DFT results

| compound | space group | method | result |
|---|---|---|---|
| CoIr7 | Fm-3m, cubic | r²SCAN | site moments (Co) 2.28 μB |
| SrYOsO6 | P-31c, trigonal | r²SCAN | site moments (Os) 0.45 μB; site moments (O) 0.03 μB |
| RbAc2CoO5 | P4/mbm | r²SCAN+U | site moments (Co) 1.74 μB |
| EuCu9Sn4 | I4/mcm, tetragonal | r²SCAN | site moments (Eu) 6.88 μB |
| HfTaFeCo | F-43m, cubic | r²SCAN | site moments (Hf) -0.18 μB; site moments (Ta) -0.22 μB; site moments (Fe) 1.45 μB; site moments (Co) 1.43 μB |
| Zr3WMn8 | P1, triclinic | r²SCAN | site moments (W) 0.06 μB |
| CaGaNpCl6 | P-31c, trigonal | r²SCAN+rVV10 | site moments (Np) 3.68 μB |
| ZrNbMn4 | R3m | r²SCAN | site moments (Zr) -0.43 μB; site moments (Nb) -0.88 μB |
| CsZnUTe3 | Cmcm, orthorhombic | r²SCAN+rVV10 | site moments (U) 2.81 μB |
| MnPaReO6 | P-31c, trigonal | r²SCAN+U | site moments (Mn) 4.22 μB; site moments (Pa) -0.08 μB; site moments (Re) -0.76 μB |
| K2VF5·H2O | C2/c, monoclinic | r²SCAN+U | site moments (V) 1.52 μB |
| IrF4 (iridium(IV) fluoride) | Cmce, orthorhombic | r²SCAN+rVV10 | site moments (Ir) 0.45 μB |